Simulation summary

Y6CSe5 in C2/m by DFT-r2SCAN -> n(Y 4d) per atom summed over filled states 2.1, n(C 2p) per atom summed over filled states 3.4, occupied C 2p band centre relative to EF -2.73 eV, n(Se 4p) per atom summed over filled states 4.6, occupied Se 4p band centre relative to EF -4.91 eV
bismuth in No. 62, at a pressure of 2 GPa by DFT-PBEsol -> maximum first-shell bond length around bismuth 3.237 angstrom, volume strain εV -5.592 %
BiAl(BO3)2 in No. 148 by DFT-HSE06 (remark: with spin-orbit coupling) -> energy relative to the most stable decomposition products 32 meV/atom
PdAu2Bi4 in R-3m by r²SCAN+rVV10 -> Im ε_inter at ħω = 3 eV 11, Im ε_inter at ħω = 5 eV 5.7
TaPt2Cu2 in No. 12 by DFT-r2SCAN -> formation enthalpy -0.5 eV atom⁻¹
K2CoF2Br2 in No. 12, -1% (001) biaxial strain by r²SCAN+rVV10 -> mean atomic volume 22 A^3/atom
Mn4Al11 in No. 2 by DFT-r2SCAN -> bulk modulus K 92 GPa
cesium tin iodide in No. 63 by DFT-HSE06 -> ρ 4.532 g/cm3, average nearest-neighbor distance 3.334 angstrom, lattice parameter along the a axis 4.729 angstrom, lattice parameter b 16.04 angstrom, lattice constant c 12.22 angstrom, mean Sn-site bond distance (CN = 6) 3.203 angstrom
Ca2MnO3 in No. 71, under uniaxial strain of +1.2% in the [010] direction by DFT (LDA) -> net magnetization 0.0 Bohr magnetons per atom
Na2Sc(CO3)(PO4) in P21/m by r²SCAN + SOC -> r2SCAN band gap with spin-orbit coupling 5.03 eV
Sr6YCr(BO3)6 in No. 148, 300 K by r²SCAN+U -> phonon thermal conductivity in the a direction inside one 100 nm grain 1.7 W/(m·K), intragrain lattice thermal conductivity along b for a grain size of 100 nm 1.7 W/(m·K), intragrain lattice thermal conductivity along c for a grain size of 100 nm 2.0 W/(m·K)
CaLa2CSn in P4/mmm by DFT-PBEsol -> electronic DOS in a window of about ±0.4 eV centered on the Fermi energy 0.362 states/eV per atom
amorphous Si0.9Dy0.1O1.19N0.51 on 4H-SiC by r²SCAN with hybrid band edges (remark: a learned potential made the glass; this method failed a lab check: barrier for electrons; 4f levels left out) -> electron injection barrier 2.105 eV
MgHgBr4 in No. 166 by r²SCAN+rVV10 -> electron effective mass in the ab plane 0.62 mₑ, electron mass parallel to the c-axis 2.0 mₑ
Ge2SeS in No. 4 by r²SCAN+rVV10 -> formation enthalpy -0.2 eV atom⁻¹
TlAlBr4 in No. 13 by r²SCAN+rVV10 shifted to the HSE06 gap -> n at 589 nm along the indicatrix axis 30° from the crystallographic c axis 1.91, refractive index for 589 nm light polarised parallel to the b-axis 1.94, refractive index for 589 nm light polarised at an angle of 14° to the a-axis 1.95
Mg5ZnO6 in No. 12, N-for-O substitution (N_{O}), 4i Wyckoff site with reduced coordinates (0.25, 0, 0.75) by r²SCAN with HSE06 band edges -> zero-phonon line for electron capture in charge state 0 3.36 eV, reorganization energy for electron capture by the q = 0 defect 1.15 eV, ⟨ħω⟩ (e⁻ capture, initial q = 0) 69 meV, S (Huang–Rhys, lower bound) for e⁻ capture at q = 0 16.7, PL band maximum ħω_max for radiative capture of a CBM electron in charge state 0 2.21 eV
monoclinic hafnium oxide in No. 14, Li–Sc defect pair (Li_{i}–Sc_{Hf}) by DFT-HSE06 (remark: some electrons of Sc_Hf–Li_i(-1) may be the host's own; at or just beyond a band edge in HSE06) -> double acceptor level (-1/-2) above Ev 5.70 eV, double acceptor level (-1/-2) below Ec -0.01 eV
germanium ditelluride in No. 139 by SCAN+rVV10 -> calculated energy gap 0.0 eV [experiment: GeTe2 (amorphous): optical gap = 0.85 eV (film, as-deposited, 100 nm thick, Tauc plot)]
SmPd5Zn2 in No. 139 by phonons alone in r²SCAN, at 300 K -> r2SCAN electron mean free path at 300 K 14.6 nm
Ba2Au4In2Al in No. 139 by DFT-r2SCAN -> real permittivity ε′ at 633 nm -8.7, dielectric loss factor ε″ at 633 nm wavelength 11
Ta3Sn on a Si(111) substrate by DFT-r2SCAN -> γ_int 0.40 J m-2
W6MoRe2O24F3 in C2/m by DFT-r2SCAN -> lowest of the three principal plasma energies 2.23 eV, ratio of the two largest principal plasma energies (smaller/larger) 0.96, solar absorptance of a flat surface 53 %, quasi-static Q_LSPR (−ε1/ε2) at 555 nm 0.00, power reflection coefficient at 555 nm 9 %
Mn2C in No. 58 by DFT-r2SCAN -> bulk modulus K 141 GPa
RuCuBi2O6 in No. 146 by SevenNet-l3i5 (machine-learned potential) (remark: not the ground state) -> bulk modulus K 40 GPa
Ni3S4 in Fd-3m, (100) surface by the study of adsorption in HSE06 (starting from r²SCAN's structures) -> HSE06 ΔE_ads(H) -0.56 eV, CO adsorption energy (HSE06) -0.015 eV, HSE06 adsorption energy difference E_ads(H) − E_ads(CO) -0.54 eV
Y2SnSe4 in No. 227 by r²SCAN + SOC -> VB spin splitting 0.00 meV, valence-band spin-splitting constant 0.00 eV Å, spin-orbit-induced spin splitting in the conduction band 0.00 meV, linear spin-splitting coefficient of the conduction band 0.00 eV Å
YRhIr2B2 in No. 65 by DFT-r2SCAN -> Drude plasma frequency 4.49 eV, rms electron group velocity at EF 5.83 ×10⁵ m/s, ρ·λ 14.9 ×10⁻¹⁶ Ω m², min. plasma freq. 3.02 eV, largest intraband plasma frequency 6.44 eV, ρλ along the most favorable axis 7.68 ×10⁻¹⁶ Ω m²
CsBe2P3O10 in No. 15 by DFT-r2SCAN -> EFG tensor eigenvalue Vzz for Cs -5.25 ×10²¹ V/m², ηQ(Cs) 0.75, modulus of the cesium nuclear quadrupole coupling e²Qq/h 0.435 MHz, maximum cesium nuclear quadrupole resonance (NQR) frequency 0.088 MHz, EFG tensor eigenvalue Vzz for Be 0.166 ×10²¹ V/m², ηQ(Be) 0.53
NaV5Te8 in No. 8 by r²SCAN+rVV10 -> n(V 3d) per atom summed over filled states 3.8, centroid of the occupied V 3d PDOS (E_VBM = 0) -1.66 eV, n(Te 5s) per atom summed over filled states 1.8, centroid of the occupied Te 5s PDOS (E_VBM = 0) -11.32 eV, n(Te 5p) per atom summed over filled states 4.5, centroid of the occupied Te 5p PDOS (E_VBM = 0) -2.98 eV
Ca2NiIn3 in No. 25 by DFT-r2SCAN -> EFG tensor eigenvalue Vzz for Ni 2.39 ×10²¹ V/m², ηQ(Ni) 0.53, modulus of the nickel nuclear quadrupole coupling e²Qq/h 9.38 MHz, maximum nickel nuclear quadrupole resonance (NQR) frequency 4.91 MHz
RbH2SI in No. 51 by HSE06+BSE -> binding energy Eb of the lowest-energy direct exciton 1.480 eV, BSE refractive index at 589 nm 1.887